r²SCAN run on Ta₂Nb₃Mo (#65) finished: states at the Fermi level = 1.17 per eV per atom
r²SCAN run on La₃Co₄Ge₄ (#217) finished: states at the Fermi level = 0.43 per eV per atom
r²SCAN run on IrO₃ (iridium trioxide) (#182) finished: states at the Fermi level = 0.63 per eV per atom
r²SCAN run on Sc₄Co₂NiIr (#166) finished: states at the Fermi level = 0.35 per eV per atom
r²SCAN run on Y₆PdAu₅ (#65) finished: states at the Fermi level = 0.53 per eV per atom
r²SCAN run on TmRhAl (#62) finished: states at the Fermi level = 0.49 per eV per atom
r²SCAN run on GdTc4Ge2 (Cmmm) finished: states at the Fermi level = 0.66 per eV per atom
r²SCAN run on Ti₄AlSi₇ (#119) finished: states at the Fermi level = 0.27 per eV per atom
r²SCAN run on ScMgPd2Al4 (Amm2) finished: states at the Fermi level = 0.35 per eV per atom
r²SCAN run on Ta₄InAlC₂ (#187) finished: states at the Fermi level = 0.38 per eV per atom
r²SCAN run on Mn5GeB2 (I4/mcm) finished: states at the Fermi level = 0.57 per eV per atom
r²SCAN run on Hf₆Si₂P (#189) finished: states at the Fermi level = 0.22 per eV per atom
r²SCAN+rVV10 run on PdBiSb (#31) finished: states at the Fermi level = 0.43 per eV per atom
r²SCAN run on Y₄NSeS₂ (#10) finished: states at the Fermi level = 0.36 per eV per atom
r²SCAN run on L12 TaIr₃ finished: states at the Fermi level = 0.28 per eV per atom
r²SCAN run on Ti2CrRu (P4/mmm) finished: states at the Fermi level = 0.81 per eV per atom
r²SCAN run on MgZn2-type TmTc₂ finished: states at the Fermi level = 1.11 per eV per atom
r²SCAN+rVV10 run on ZnInSb (Pnma) finished: states at the Fermi level = 0.081 per eV per atom
r²SCAN+rVV10 run on Zr3Bi2Sb (Cmcm) finished: states at the Fermi level = 0.56 per eV per atom
r²SCAN run on Y6Pd2S (P21/c) finished: states at the Fermi level = 0.86 per eV per atom
r²SCAN run on Mg₈IrSn₂ (#71) finished: states at the Fermi level = 0.29 per eV per atom
r²SCAN run on Sc8Rh (I4/mmm) finished: states at the Fermi level = 1.01 per eV per atom
r²SCAN run on Hf₂CoSi₂ (#12) finished: states at the Fermi level = 0.33 per eV per atom
r²SCAN run on LaHfIn₆ (#123) finished: states at the Fermi level = 0.39 per eV per atom
r²SCAN run on Y₄ScAg (#123) finished: states at the Fermi level = 0.99 per eV per atom
r²SCAN run on HoRhGe₂ (#71) finished: states at the Fermi level = 0.24 per eV per atom
r²SCAN run on Sr₂InZrO₆ (#14) finished: states at the Fermi level = 0.66 per eV per atom
r²SCAN run on UNH (#166) finished: states at the Fermi level = 0.44 per eV per atom
r²SCAN run on Mg₃Cu₂ (#164) finished: states at the Fermi level = 0.46 per eV per atom
r²SCAN+rVV10 run on Rb₃U₃NpS₈ (#166) finished: states at the Fermi level = 0.24 per eV per atom
r²SCAN run on Y₂Mg₃Ag₂ (#12) finished: states at the Fermi level = 0.69 per eV per atom
r²SCAN run on La₃RuIn₃Ge₂ (#189) finished: states at the Fermi level = 0.44 per eV per atom